When BaCa$_2$Sn$_3$O$_9$ (P4/mmm) is calculated with MACE-MPA-0 (machine-learned potential), the unit cell volume is 207.7 Å³ and the number of formula units Z is 1.
We ran SevenNet-l3i5 (machine-learned potential) on WMoRu$_2$ (P4/mmm) and found that its unit-cell volume is 59.94 Å³ and its number of atoms in the cell is 4.
When RaSr$_2$Hg$_6$As$_6$ (P$\bar{3}$1m) is calculated with PET-MAD-S 1.6 (machine-learned potential), the cell volume V is 414.8 Å³, the number of atoms in the cell is 15 and the volume per atom is 27.65 Å³.
We ran r²SCAN+rVV10 on PdCrTe$_4$ (P2/m) and found that its volume of the conventional unit cell is 153.5 Å³ and its number of formula units Z is 1.
We ran TPSS on RuCu$_2$Al (F$\bar{4}$3m) and found that its volume of the conventional unit cell (Z = 4) is 202.5 Å³.
We ran r2SCAN on SrCrO4 (P21/c) and found that its unit cell volume is 343.7 Å³, its number of atoms in the cell is 24 and its volume per atom is 14.32 Å³.
When barium titanium oxide (BaTiO$_3$) (C2/c) is calculated with MACE-MPA-0 (machine-learned potential), the unit cell volume is 742.0 Å³, the number of atoms in the cell is 40 and the volume per atom is 18.55 Å³.
We ran rev-vdW-DF2 on PtMoTe$_4$ (P$\bar{3}$m1) and found that its unit-cell volume (Z = 1) is 153.4 Å³ and its volume per atom is 25.57 Å³.
When Ca$_3$Sc$_3$Si$_2$TaO$_{14}$ (P321) is calculated with MACE-MPA-0 (machine-learned potential), the cell volume (Z = 1) is 309.3 Å³.
We ran PBEsol on InAgAu$_2$Sn$_2$ (Immm) and found that its unit cell volume (12 atoms) is 253.5 Å³.
We ran WC on ScP$_2$ (P6/mmm) and found that its volume of the unit cell is 48.77 Å³ and its number of atoms in the cell is 3.
When Heusler ScCu$_2$Al is calculated with r2SCAN, the volume of the conventional unit cell is 233.6 Å³ and the number of formula units Z is 4.
When W$_3$Cu$_2$ (I4/mmm) is calculated with PET-OMat-S (machine-learned potential), the unit cell volume (Z = 2) is 145.7 Å³ and the volume per atom is 14.57 Å³.
We ran LAK on dilithium tetraborate (Li$_2$B$_4$O$_7$) (I4$_1$cd) and found that its unit cell volume (104 atoms) is 938.1 Å³ and its volume per atom is 9.020 Å³.
We ran PET-MAD-S 1.6 (machine-learned potential) on Cu$_2$Si (Cmcm) and found that its unit cell volume (12 atoms) is 142.7 Å³ and its volume per atom is 11.89 Å³.
When Heusler VMn2Al (Fm-3m) is calculated with SevenNet-l3i5 (machine-learned potential), the cell volume (16 atoms) is 196.5 Å³.
When BaRh$_2$SnSb (I4mm) is calculated with r2SCAN, the unit cell volume (Z = 2) is 245.3 Å³.
We ran PBEsol on ScTe$_4$ (P4/mcc) and found that its volume of the conventional unit cell is 299.8 Å³ and its number of formula units Z is 2.
We ran LDA on PtCu3 (Pm-3m) and found that its cell volume (Z = 1) is 47.66 Å³.
We ran r2SCAN on SmRh2B2C (I4/mmm) and found that its volume of the conventional unit cell is 149.6 Å³, its number of atoms in the cell is 12 and its volume per atom is 12.47 Å³.
When Ta$_2$WB$_6$ (R$\bar{3}$m) is calculated with AM05, the conventional cell volume (hexagonal axes, 27 atoms) is 240.0 Å³ and the volume per atom is 8.889 Å³.
When monoclinic samarium(III) oxide is calculated with r²SCANh, the unit-cell volume (Z = 6) is 446.7 Å³.
When VWPd$_4$ (P4/mmm) is calculated with PET-OMAD-S (machine-learned potential), the conventional cell volume is 86.34 Å³ and the number of atoms in the cell is 6.
We ran r2SCAN on Hf$_3$Co$_3$GeSi$_2$ (P$\bar{6}$) and found that its unit cell volume is 129.3 Å³ and its number of atoms in the cell is 9.